Computed values

2H-MoS₂ (P6₃/mmc), C-W pair (CS–WMo)
functional: hybrid DFT (HSE06)
transition level above valence band (0/-1): 0.64 eV
transition level below conduction band (0/-1): 0.80 eV

monoclinic AuSbO₃ (C2/m), F on the O site (FO), Wyckoff position 4i (0.45, 0, 0.68), chemical potentials set by the decomposition products
functional: r²SCAN with HSE06 band edges
remark: further charges may be stable; The perfect crystal gains by a distortion that a defect or a carrier set off in another calculation, so it is probably unstable at 0 K, and these numbers are for the undistorted form
formation energy with Fermi level at valence band top (charge +1): 1.06 eV

orthorhombic GaZn₂O₂N (Cmc2₁), missing Zn atom (VZn), equilibrated with the crystal's decomposition phases
functional: r²SCAN with HSE06 band edges
formation energy with Fermi level in mid gap: 4.62 eV

tetragonal AlHg₂AgS₄ (I4̄2m)
functional: a model fitted to full electron-phonon transport (PBEsol, on bands fitted to HSE06's, with spin-orbit coupling)
best power factor with electrons, as a mean over directions, by a model fitted to full matrix elements: 4.2 μW/(cm K²)